With r2SCAN meta-GGA, we obtain for monoclinic Yb2AmSbO6 (P2_1/c, monoclinic) a shortest Sb–O bond length of 1.98 Å, a shortest Yb–O bond length of 2.30 Å and a shortest Am–O bond length of 2.33 Å.
With r²SCAN+U, we obtain for monoclinic Y2NiGeO6 (P2_1/c, monoclinic) a maximum local spin magnetic moment μ_spin within a sphere of 1.69 μ_B and a ΔE (lowest non-altermagnetic order minus lowest altermagnetic order) of -0.3 meV per magnetic atom.
Calculations on rhombohedral SrS2O6 (R3, rhombohedral) with r²SCAN+rVV10 (remark: without LO-TO splitting) yield a top zone-centre optical mode of 1229 cm-1.
Calculations on tetragonal BaPdP(100) (I4_1md, tetragonal) (film thickness 6.6 Å) with r²SCAN+SOC yield a workfunction of 3.1 eV.
With r2SCAN meta-GGA, we obtain for tetragonal ScMn3Pt12 (P4/mmm, tetragonal) a density of states at the Fermi energy of 0.75 per eV per atom.
Calculations on cubic LaCr3Ti4O12 (Im-3, cubic) with r²SCAN+U yield a free-carrier plasma frequency of 1.37 eV, an rms Fermi velocity ⟨v_F²⟩^(1/2) of 2.28 ×10⁵ m/s, an electrical resistivity times electron MFP of 61.4 ×10⁻¹⁶ Ω m² and a transport spin polarization Pt of 100 %.
Calculations on orthorhombic Cs2LiVS4 (Fddd, orthorhombic) with r²SCAN+rVV10 (remark: without LO-TO splitting) yield a top zone-centre optical mode of 521 cm-1.
Calculations on orthorhombic SiSe (Cmc2_1, orthorhombic) with HSE06 hybrid DFT yield a calculated smallest direct gap of 1.37 eV and a calculated band gap including spin-orbit coupling of 1.26 eV.
With r2SCAN meta-GGA, we obtain for Ca2NiIrSn4 (Amm2) a shear modulus μ of 38.4 GPa, a Young's modulus E of 97.9 GPa, a negative ratio of transverse to axial strain of 0.27, a ρ of 7.63 g/cm3, a hydrostatic bulk modulus of 69.7 GPa and a universal elastic anisotropy (AU) of 0.79.
With rVV10, we obtain for rhombohedral ZnIn2S4 (R3m) a wavenumber of the lowest-lying optical phonon at the Brillouin zone centre (negative if imaginary) of 30.35 cm-1.
With r2SCAN meta-GGA, we obtain for orthorhombic CsLuCdTe3 (Cmcm, orthorhombic) a shear modulus μ of 13 GPa and a Young's modulus E of 32 GPa.
Calculations on rhombohedral Gd2Fe17C3 (R-3m, rhombohedral) with r2SCAN meta-GGA yield a shortest Fe–C bond length of 1.89 Å, a first-neighbor distance r(Fe–Fe) of 2.40 Å and a shortest Gd–C bond length of 2.52 Å.
Calculations on cubic YPtCuIn (F-43m, cubic) with r2SCAN meta-GGA yield an Y 4d partial density of states at the Fermi level per eV per Y atom of 0.74, a Pt 5d partial density of states at the Fermi level per eV per Pt atom of 0.28, a Cu 3d partial density of states at the Fermi level per eV per Cu atom of 0.13, an In 5s partial density of states at the Fermi level per eV per In atom of 0.034 and an In 5p partial density of states at the Fermi level per eV per In atom of 0.53.
With r²SCAN+rVV10 shifted to the HSE06 gap, we obtain for tetragonal CPO2NF2 (I-4, tetragonal) a direct absorption onset at α = 1 μm⁻¹ of 7.85 eV, a calculated E_onset − Eg of 0.02 eV, a direct absorption onset at α = 10 μm⁻¹ of 7.99 eV, a coefficient of direct absorption for 589 nm light of 0.00 per μm and a limiting efficiency of a 0.5-micrometre-thick solar cell based on the direct absorption spectrum of 0.0 %.
With r2SCAN meta-GGA, we obtain for hexagonal Y3BeCrS7 (P6_3, hexagonal) a maximum local spin magnetic moment μ_spin within a sphere of 2.63 μ_B, a mean spin-splitting energy over the uppermost 1 eV of the occupied bands of 0.015 eV, an average spin splitting within 1 eV above the conduction band minimum of 0.019 eV and a ΔE (lowest non-altermagnetic order minus lowest altermagnetic order) of 0.0 meV per magnetic atom.
With r2SCAN meta-GGA, we obtain for monoclinic TaV2N (C2/m, monoclinic) an unscreened free-carrier plasma energy ħω_p of 4.08 eV, a lowest principal unscreened plasma frequency of 3.81 eV, a lowest bulk plasmon energy of 20.20 eV, a solar absorptance αs (opaque) of 41 %, a light transmittance τv of a 10 nm layer of 17 % and a width of the hyperbolic frequency range of 0.00 eV.
With r²SCAN+rVV10, we obtain for the cubic ThN(100)/orthorhombic ZnAs(100) interface a shortest interfacial contact distance of 3.01 Å and an interface dipole barrier of -2.64 eV.
Calculations on triclinic C16H17IO3 (P-1, triclinic) with r²SCAN+rVV10 yield a hole effective mass at 27° from the a axis of 3.9 m0 and an effective mass of holes in the [1−11] direction of 8.1 m0.
With r2SCAN meta-GGA, we obtain for orthorhombic Co3Rh2Pt (Cmcm, orthorhombic) a ρ of 12.39 g/cm3, a cohesive energy (E_coh) of 5.14 eV atom⁻¹ and a Fermi-level density of states of 0.857 per eV per atom.
With RPBE, we obtain for cubic Ti3GaO(100) (Pm-3m, cubic) (slab: large) a H adsorption energy (RPBE) of -0.42 eV.
Calculations on Ti–Bi–Ta–La–O glass (11.4 at.% Ti, 10.7 at.% Bi, 8.3 at.% Ta, 4.1 at.% La and 65.6 at.% O) with r²SCAN+rVV10 (remark: a learned potential made the glass) yield a Cahill-Pohl minimum thermal conductivity at room temperature of 0.77 W/mK, a Cahill–Pohl κ_min in the high-temperature limit of 0.83 W/mK, a vL of 4.18 km/s and a transverse acoustic velocity of 2.21 km/s.
Calculations on monoclinic Y3NTe3 (P2_1/c, monoclinic) with r²SCAN with spin–orbit coupling yield a ratio of electrical conductivity to relaxation time at 900 K without doping of 0.0020 ×10¹⁸ per Ω m s.
Calculations on monoclinic CuGa(SO4)2 (C2/m, monoclinic) with r2SCAN meta-GGA yield an energy above the convex hull of 41 meV/atom, a cohesive energy (E_coh) of 4.35 eV atom⁻¹ and a ρ of 3.57 g/cm3.
Calculations on orthorhombic Pd14CuIn (Amm2, orthorhombic) with r2SCAN meta-GGA yield a net magnetization of 0.2 μB per atom.